Computed values

## V2Te3Se (Pm, monoclinic)
r²SCAN+rVV10 results
layer thickness between outermost nuclei: 3.48 Å
layer spacing in the crystal: 6.34 Å
shortest contact between layers: 3.60 Å

## lithium mercury iodide LiHgI3 (Cmc21, orthorhombic)
r²SCAN+rVV10 results
layer thickness between outermost nuclei: 8.24 Å
layer spacing in the crystal: 10.96 Å
shortest contact between layers: 4.22 Å

## BaGeF4 (P4/nmm, tetragonal)
r²SCAN+rVV10 results
layer thickness between outermost nuclei: 7.92 Å
layer strain when freed: -0.2 %
layer spacing in the crystal: 10.30 Å
shortest contact between layers: 3.37 Å